Calculated properties

KNaGa2O4 (P-1)
functional: WC
unit cell volume: 275.6 Å³
number of atoms in the cell: 24

CdGd3O (R-3m)
functional: r²SCAN
unit cell volume (hexagonal axes): 339.5 Å³
number of formula units Z: 3

Ga5As3Sb2 (Cm)
functional: MACE-MPA-0 (machine-learned potential)
unit cell volume: 520.5 Å³
number of formula units Z: 2
volume per atom: 26.02 Å³

ScIn4AlN6 (Pm)
functional: PBEsol
unit cell volume (Z = 1): 140.3 Å³